Task: estimate the r²SCAN result for Na3LiP2O7 (space group C2221).
Answer: rms displacement along one axis at 298 K (Na) 0.141 Å, rms displacement along one axis at 298 K (Li) 0.116 Å, rms displacement along one axis at 298 K (P) 0.087 Å and rms displacement along one axis at 298 K (O) 0.118 Å

Q: What does r²SCAN give for Er₃CrS₆ (space group Pnnm)?
A: The rms displacement along one axis at 298 K (Er) is 0.077 Å, the rms displacement along one axis at 298 K (Cr) is 0.072 Å and the rms displacement along one axis at 298 K (S) is 0.078 Å.

Task: estimate the r²SCAN result for half-Heusler TiIrAs (space group F-43m).
Answer: rms displacement along one axis at 298 K (Ti) 0.062 Å, rms displacement along one axis at 298 K (Ir) 0.060 Å and rms displacement along one axis at 298 K (As) 0.064 Å

Q: What does r2SCAN+rVV10 give for CsCuS (space group Cmcm)?
A: The rms displacement along one axis at 298 K (Cs) is 0.172 Å, the rms displacement along one axis at 298 K (Cu) is 0.153 Å and the rms displacement along one axis at 298 K (S) is 0.168 Å.

Q: What does r2SCAN+rVV10 give for Li2HgBr4 (space group I-4)?
A: The rms displacement along one axis at 298 K (Li) is 0.205 Å, the rms displacement along one axis at 298 K (Hg) is 0.209 Å and the rms displacement along one axis at 298 K (Br) is 0.188 Å.

Q: What does r²SCAN give for ScNi2Al (space group Fm-3m)?
A: The rms displacement along one axis at 298 K (Sc) is 0.077 Å, the rms displacement along one axis at 298 K (Ni) is 0.095 Å and the rms displacement along one axis at 298 K (Al) is 0.079 Å.